First-principles data

K8(BO2)(BO3)2 in C2/m
functional: DFT-r2SCAN
cell volume per atom: 19 Å³ per atom

Li2CN2(101) with an InGaP2(100) [zincblende (110)] overlayer
functional: r2SCAN+rVV10 with HSE06 band edges
valence band lineup (InGaP2 measured from Li2CN2): 1.20 eV
conduction band lineup (InGaP2 measured from Li2CN2): -1.94 eV

LaPd2Bi2 in P4/nmm, tetragonal
functional: r2SCAN+rVV10
mean atoms-in-molecules (AIM) basin volume for La: 24.8 Å³
mean atoms-in-molecules (AIM) basin volume for Pd: 22.1 Å³
mean atoms-in-molecules (AIM) basin volume for Bi: 26.8 Å³

KCu2Sc3Se6 in C2/m, monoclinic
functional: DFT-r2SCAN
calculated lowest direct bandgap: 1.13 eV

Ti4InSnN2 in P-6m2
functional: DFT-r2SCAN
shortest Ti–N distance: 2.09 Å
shortest Ti–Sn distance: 2.92 Å
shortest Ti–In distance: 2.98 Å

cobalt tetrafluoroborate in C2/c, monoclinic
functional: r2SCAN+U+rVV10
net magnetization: 0.3 μB per atom

Ru2Ni2Cu3(11-20) in R3m, rhombohedral, thickness t = 6.4 Å
functional: DFT-r2SCAN
density of states N(E) averaged over approximately EF ± 0.2 eV: 0.838 states/eV per atom
spin polarization P close to the Fermi level: -13.03 %
maximum local spin moment: 1.008 μ_B

(C6H4O2)(C6I2F4) in P-1, triclinic
functional: r2SCAN+rVV10 shifted to the HSE06 gap
calculated blueshift of the absorption onset from the bandgap: 0.16 eV
direct absorption onset at α = 10 μm⁻¹: 3.95 eV
limiting efficiency of a 0.5-micrometre-thick solar cell based on the direct absorption spectrum: 16.4 %

Mg5Ir2 in P63/mmc
functional: DFT-r2SCAN
plasma frequency: 3.49 eV
r.m.s. Fermi speed: 4.74 ×10⁵ m/s
bulk resistivity × electron mean free path: 22.0 ×10⁻¹⁶ Ω m²
smallest principal plasma frequency: 2.69 eV
ωp,max: 4.70 eV
ρλ product along the best axis: 13.4 ×10⁻¹⁶ Ω m²

barium disulfide in C2/c, monoclinic
functional: r2SCAN+rVV10
heat of formation: -1.7 eV atom⁻¹

MnRhPt2 in P4/mmm
functional: DFT-r2SCAN
EFG Vzz (Mn): -0.56 ×10²¹ V/m²
EFG asymmetry parameter η at the Mn site: 0.00
magnitude of CQ(Mn): 4.44 MHz
highest NQR transition frequency for Mn: 1.33 MHz
EFG asymmetry parameter η at the Rh site: 0.00

Mg6TiO8 in Fm-3m, cubic
functional: DFT-r2SCAN
constant-volume temperature coefficient of the bandgap at 300 K: -0.53 meV/K
constant-volume zero-point band-gap renormalisation: -840 meV
phonon-induced band gap shift at 300 K (fixed lattice, including zero-point motion): -896 meV

NaScBi2O6 in R3, rhombohedral
functional: DFT-PBEsol
remark: doubtful
average high-frequency dielectric constant: 6.864
direction-averaged n(0): 2.620

Tl2MoSCl5 in I4mm, tetragonal
functional: r2SCAN+U+rVV10 shifted to the HSE06 gap
no(589 nm): 2.41
index of refraction for c-polarized light (589 nm): 3.06

NbP(001)/Ru(10-10), fit 4
functional: r2SCAN+rVV10
shortest interfacial contact distance: 2.28 Å

Ba3Mg2In in Cmmm, orthorhombic
functional: DFT-r2SCAN
L* value: 80
CIELAB red-green coordinate a*: 0.00
CIELAB b* (+ yellow, − blue): 6
CIELAB chroma C*: 6